Simulation summary

With r²SCAN, we obtain for cubic AlN(110) (Fm$\bar{3}$m) (outermost layer a half-occupied layer of AlN, subsurface AlN) a surface energy of 2.52 J/m². With SevenNet-0 (machine-learned potential), we obtain for hexagonal Hf$_{2}$OSe (P6$_{3}$/mmc) (remark: doubtful: it relaxed to a cell whose proportions differ from the given one's by over 8%) an elastic constant C44 of 74.22 GPa, a Poisson's ratio (Hill average) of 0.337, a longitudinal speed of sound in a polycrystal of 4.650 km/s, a transverse speed of sound in a polycrystal of 2.307 km/s and an elastic Debye temperature of 312.1 K. With a photodiode's simulation (drift-diffusion, with HSE06's gap and carriers and r2SCAN's spectrum), we obtain for stannite ZnCu$_{2}$GeS$_{4}$ a bandwidth-efficiency product of 0.00 GHz and a quantum efficiency at 980 nm of 0.00 %. With r²SCAN, we obtain for tetragonal Al$_{5}$NiY (P4/mmm) a permittivity at 633 nm (ε1) of 6.6 and a permittivity at 633 nm (ε2) of 25. Calculations on the (104) surface of Cd14SnTe16 (P-42m) with r2SCAN+rVV10 (remark: may be polar) yield a surface energy of 0.42 J/m². With r2SCAN+U, we obtain for monoclinic W$_{2}$CrAlO$_{8}$ (P2/c) a net moment of 0.00 μB per atom. Calculations on tetragonal AuIr$_{2}$Nb$_{2}$ (P4/mbm) with r²SCAN yield a states at Fermi level with spin-orbit coupling of 0.61 per eV per atom. Calculations on Bi2OsO6 (P-1) with r²SCAN yield a states at Fermi level with spin-orbit coupling of 0.25 per eV per atom. With r²SCAN, we obtain for Y3Pd3In2Sn (Amm2) a nearest neighbours (Pd–Sn) of 2.74 Å, a nearest neighbours (Pd–In) of 2.78 Å and a nearest neighbours (Y–Pd) of 3.01 Å. Calculations on a neutral nitrogen vacancy in rhombohedral Zr$_{3}$NO (R$\bar{3}$) (30-atom cell) with LDA yield a density of states within about 0.4 eV of the Fermi level of 0.471 states/eV per atom. Calculations on rhombohedral UCaO$_{4}$ with r²SCAN yield a calculated least direct gap of 2.76 eV and a calculated band gap with spin-orbit coupling of 2.33 eV. Calculations on a zinc vacancy in tetragonal BeZn$_{3}$Se$_{4}$ (I$\bar{4}$2m) (site 2a at 0 0 0) with r2SCAN with HSE06 band edges yield a zero phonon line (electron capture at charge -1) of 1.87 eV, a relaxation energy (electron capture at charge -1) of 0.35 eV, a mean phonon energy (electron capture at charge -1) of 35 meV, a lower bound on the Huang Rhys factor (electron capture at charge -1) of 10.0, a classical barrier to nonradiative capture (electron capture at charge -1) of 1.66 eV and an emission peak if radiative (electron capture at charge -1) of 1.52 eV. Calculations on monoclinic CrP$_{3}$O$_{9}$ (C2/c) with r2SCAN+U yield an energy of formation of -2.42 eV per atom. Calculations on trigonal HfSeS (P3m1) with HSE06+SOC yield a undoped Seebeck coefficient (900 K) of 4 μV/K. Calculations on a neutral S vacancy (4-fold site) in HfMnInS3 (Cmcm) (36-atom cell) with r²SCAN (remark: not the ground state) yield a density of states within about 0.4 eV of the Fermi level of 0.276 states/eV per atom, a spin polarisation near the Fermi level of -69.20 %, a net spin moment of the cell of 22.49 μB and a largest spin moment on one atom of 3.965 μB. With HSE, we obtain for a sodium substitutional on aluminum in Al$_{40}$O$_{60}$ glass (remark: this method failed its lab check; a learned potential made the glass) a standard deviation over sites of the transition level above valence band (0/-1) of 0.20 eV, a standard deviation over sites of the transition level above valence band (-1/-2) of 0.30 eV and a standard deviation over sites of the transition level above valence band (0/-2) of 0.16 eV. Calculations on a nitrogen–nitrogen defect pair (N$_{O}$–N$_{O}$) in baddeleyite-type HfO$_{2}$ with r²SCAN (remark: N_O–N_O(+6) may not be converged) yield a binding energy (positive if they attract) (N_O(+2) + N_O(+4) → N_O–N_O(+6)) of 1.52 eV. With G0W0+BSE, we obtain for monoclinic LiAs$_{3}$O$_{8}$ (C2/m) (+1.5% biaxial strain in the (001) plane) a binding energy of the lowest direct exciton of 0.631 eV, an energy of the lowest bright exciton of 3.737 eV and a refractive index at 589 nm with excitons of 1.833. Calculations on fergusonite NbLuO$_{4}$ (C2/c) with r²SCAN yield a mean Bader charge (Lu) of 2.28 e, a mean Bader charge (Nb) of 2.81 e and a mean Bader charge (O) of -1.27 e. Calculations on monoclinic AuCa$_{2}$Si (P2$_{1}$/m) with r²SCAN yield a states at the Fermi level per eV per atom of its element (Ca 3d) of 0.34, a states at the Fermi level per eV per atom of its element (Au 5d) of 0.060 and a states at the Fermi level per eV per atom of its element (Si 3p) of 0.63. Calculations on rhombohedral Al$_{2}$YSc$_{2}$N$_{5}$ (R$\bar{3}$m) with GGA-PBEsol yield a bulk modulus of 213 GPa. Calculations on F-43m GaSb(110) on F-43m CdSe(110) with r2SCAN+rVV10 with HSE06 band edges yield a valence offset (film less substrate) of 1.42 eV and a conduction offset (film less substrate) of 0.65 eV. With GGA-PBEsol, we obtain for rhombohedral Bi$_{3}$GaAl$_{2}$Rb$_{3}$H$_{3}$ (R3) (+3% uniaxial strain along [1-100]) a lowest optical phonon at the zone centre (negative if imaginary) of 45.97 cm⁻¹. With r2SCAN+rVV10 shifted to the HSE06 gap, we obtain for monoclinic C$_{8}$H$_{6}$N$_{2}$S$_{6}$ (P2$_{1}$/c) a refractive index at long wavelengths of 2.57, an electronic permittivity of 6.62, a birefringence at long wavelengths of 1.422, a birefringence at 589 nm of 0.564 and an onset of direct absorption at 1 per μm of 1.31 eV.